r2SCAN+U gives magnesium uranium molybdenum oxide (Mg₂UMoO₆) (R3) a field gradient Vzz (Mo) of 0.53 ×10²¹ V/m², a field gradient's asymmetry (Mo) of 0.00, a quadrupole coupling size (Mo) of 0.282 MHz and a highest NQR line (Mo) of 0.085 MHz.